{"formula": "Mg4In2Bi", "sg": "Cmcm", "xc": "DFT-r2SCAN", "nearest neighbours (Mg–In) [Å]": 2.94, "nearest neighbours (Mg–Bi) [Å]": 3.06}
{"formula": "C2H5BrN6PbS", "sg": "P21/c, no. 14", "xc": "r²SCAN+rVV10", "nearest neighbours (N–H) [Å]": 1.02, "nearest neighbours (C–N) [Å]": 1.32, "nearest neighbours (C–S) [Å]": 1.71, "nearest neighbours (H–Br) [Å]": 2.42, "nearest neighbours (Pb–N) [Å]": 2.43}
{"formula": "Cs2HoYSe4", "sg": "P2/m, no. 10", "xc": "r²SCAN+rVV10", "nearest neighbours (Ho–Se) [Å]": 2.87, "nearest neighbours (Y–Se) [Å]": 2.88, "nearest neighbours (Cs–Se) [Å]": 3.55}
{"formula": "CaLaAuGe", "sg": "F-43m, no. 216", "xc": "DFT-r2SCAN", "nearest neighbours (Ca–Au) [Å]": 3.21, "nearest neighbours (Ca–Ge) [Å]": 3.21, "nearest neighbours (La–Au) [Å]": 3.21}
{"formula": "LiZrCoGe", "sg": "F-43m, no. 216", "xc": "DFT-r2SCAN", "nearest neighbours (Li–Ge) [Å]": 2.60, "nearest neighbours (Li–Zr) [Å]": 2.60, "nearest neighbours (Zr–Co) [Å]": 2.60}
{"formula": "Y3ScFe8", "sg": "R3m, no. 160", "xc": "DFT-r2SCAN", "nearest neighbours (Fe–Fe) [Å]": 2.54, "nearest neighbours (Y–Fe) [Å]": 2.96, "nearest neighbours (Sc–Fe) [Å]": 2.98}
{"formula": "Ti2Fe2CoRhGa2", "sg": "P-4m2, no. 115", "xc": "DFT-r2SCAN", "nearest neighbours (Co–Ga) [Å]": 2.51, "nearest neighbours (Fe–Ga) [Å]": 2.51, "nearest neighbours (Ti–Fe) [Å]": 2.51, "nearest neighbours (Ti–Rh) [Å]": 2.55}
{"formula": "KSbTeO6", "sg": "P312, no. 149", "xc": "DFT-r2SCAN", "nearest neighbours (Te–O) [Å]": 1.94, "nearest neighbours (Sb–O) [Å]": 2.00, "nearest neighbours (K–O) [Å]": 2.76}
{"formula": "C4H12N2O13Si6", "sg": "C2/c, no. 15", "xc": "r²SCAN+rVV10", "nearest neighbours (N–H) [Å]": 1.04, "nearest neighbours (H–C) [Å]": 1.09, "nearest neighbours (H–O) [Å]": 1.50, "nearest neighbours (Si–O) [Å]": 1.58}
{"formula": "CsHgFe2Cl8", "sg": "C2, no. 5", "xc": "r²SCAN+U+rVV10", "nearest neighbours (Fe–Cl) [Å]": 2.22, "nearest neighbours (Hg–Cl) [Å]": 2.56, "nearest neighbours (Cs–Cl) [Å]": 3.47}
{"formula": "Tl2YGaBr6", "sg": "R3, no. 146", "xc": "r²SCAN+rVV10", "nearest neighbours (Y–Br) [Å]": 2.78, "nearest neighbours (Ga–Br) [Å]": 3.00, "nearest neighbours (Tl–Br) [Å]": 3.28}
{"formula": "Cs3RbCo2Br8", "sg": "P-3m1, no. 164", "xc": "r²SCAN+U+rVV10", "nearest neighbours (Co–Br) [Å]": 2.36, "nearest neighbours (Rb–Br) [Å]": 3.17, "nearest neighbours (Cs–Br) [Å]": 3.43}
{"formula": "SrPd4Ga2", "sg": "P42/mnm", "xc": "DFT-r2SCAN", "nearest neighbours (Pd–Ga) [Å]": 2.55, "nearest neighbours (Sr–Ga) [Å]": 3.07}
{"formula": "ZrCu3Ge2", "sg": "C2/m", "xc": "DFT-r2SCAN", "nearest neighbours (Cu–Ge) [Å]": 2.32, "nearest neighbours (Zr–Ge) [Å]": 2.80}
{"formula": "V4MoSn", "sg": "P4/mmm, no. 123", "xc": "DFT-r2SCAN", "nearest neighbours (V–V) [Å]": 2.61, "nearest neighbours (V–Mo) [Å]": 2.69, "nearest neighbours (V–Sn) [Å]": 2.83}
{"formula": "Tl2AgScCl6", "sg": "R-3", "xc": "r²SCAN+rVV10", "nearest neighbours (Sc–Cl) [Å]": 2.48, "nearest neighbours (Ag–Cl) [Å]": 2.69, "nearest neighbours (Tl–Cl) [Å]": 3.18}
{"formula": "MgAg6Au", "sg": "P4/mmm, no. 123", "xc": "DFT-r2SCAN", "nearest neighbours (Mg–Ag) [Å]": 2.89, "nearest neighbours (Ag–Ag) [Å]": 2.90, "nearest neighbours (Ag–Au) [Å]": 2.90}
{"formula": "C12H18N4O2", "sg": "C2/c, no. 15", "xc": "r²SCAN+rVV10", "nearest neighbours (H–O) [Å]": 0.99, "nearest neighbours (C–H) [Å]": 1.08, "nearest neighbours (C–N) [Å]": 1.33}
{"formula": "C15H18ClNO", "sg": "P21, no. 4", "xc": "r²SCAN+rVV10", "nearest neighbours (C–H) [Å]": 1.08, "nearest neighbours (C–O) [Å]": 1.23, "nearest neighbours (C–C) [Å]": 1.34, "nearest neighbours (C–N) [Å]": 1.36, "nearest neighbours (C–Cl) [Å]": 1.79}
{"formula": "La2RuRh3Si4", "sg": "P-4m2, no. 115", "xc": "DFT-r2SCAN", "nearest neighbours (Rh–Si) [Å]": 2.38, "nearest neighbours (Ru–Si) [Å]": 2.38, "nearest neighbours (La–Si) [Å]": 3.24}
{"formula": "Ca4MgAg3", "sg": "P4/mmm, no. 123", "xc": "DFT-r2SCAN", "nearest neighbours (Ca–Ag) [Å]": 3.20, "nearest neighbours (Ca–Mg) [Å]": 3.30}
{"formula": "cesium fluorochromate", "sg": "Cc, no. 9", "xc": "DFT-r2SCAN", "nearest neighbours (Cr–O) [Å]": 1.60, "nearest neighbours (Cr–F) [Å]": 1.76, "nearest neighbours (Cs–F) [Å]": 3.12}
{"formula": "TiTaNiPd", "sg": "P4mm, no. 99", "xc": "DFT-r2SCAN", "nearest neighbours (Ta–Ni) [Å]": 2.55, "nearest neighbours (Ti–Pd) [Å]": 2.64}
{"formula": "Hg4CdF10", "sg": "I4/m", "xc": "DFT-r2SCAN", "nearest neighbours (Cd–F) [Å]": 2.35, "nearest neighbours (Hg–F) [Å]": 2.39}
{"formula": "HfZr3", "sg": "Pmm2, no. 25", "xc": "DFT-r2SCAN", "nearest neighbours (Hf–Zr) [Å]": 3.17, "nearest neighbours (Zr–Zr) [Å]": 3.17}
{"formula": "La2Ni2Cu3", "sg": "C2/m, no. 12", "xc": "DFT-r2SCAN", "nearest neighbours (Ni–Cu) [Å]": 2.45, "nearest neighbours (La–Ni) [Å]": 2.74}
{"formula": "Y5RuIr4", "sg": "P4/mmm", "xc": "DFT-r2SCAN", "nearest neighbours (Y–Ru) [Å]": 2.94, "nearest neighbours (Y–Ir) [Å]": 2.95}
{"formula": "Cs2BeGeTe4", "sg": "Fddd, no. 70", "xc": "r²SCAN+rVV10", "nearest neighbours (Be–Te) [Å]": 2.49, "nearest neighbours (Ge–Te) [Å]": 2.57, "nearest neighbours (Cs–Te) [Å]": 3.92}
{"formula": "C34H28N6O2", "sg": "P-1, no. 2", "xc": "r²SCAN+rVV10", "nearest neighbours (C–H) [Å]": 1.08, "nearest neighbours (C–N) [Å]": 1.33, "nearest neighbours (C–O) [Å]": 1.35}
{"formula": "Li4RuIrO6", "sg": "C2", "xc": "DFT-r2SCAN", "nearest neighbours (Ru–O) [Å]": 1.99, "nearest neighbours (Ir–O) [Å]": 2.04, "nearest neighbours (Li–O) [Å]": 2.06}
{"formula": "C7H8AgN3O4", "sg": "P-1, no. 2", "xc": "r²SCAN+rVV10", "nearest neighbours (N–H) [Å]": 1.01, "nearest neighbours (C–H) [Å]": 1.08, "nearest neighbours (O–N) [Å]": 1.24, "nearest neighbours (C–O) [Å]": 1.26, "nearest neighbours (C–N) [Å]": 1.34, "nearest neighbours (C–C) [Å]": 1.37}
{"formula": "TlHfSe2F", "sg": "P21/m", "xc": "r²SCAN+rVV10", "nearest neighbours (Hf–F) [Å]": 1.95, "nearest neighbours (Hf–Se) [Å]": 2.62, "nearest neighbours (Tl–F) [Å]": 2.84}